DFT results

orthorhombic YHfPt4Si2 in Amm2 | r²SCAN | average interband dielectric loss factor ε″ over the 800–2500 nm band 16
monoclinic BaGaWO5 in C2/c | HSE06 | calculated bandgap 1.15 eV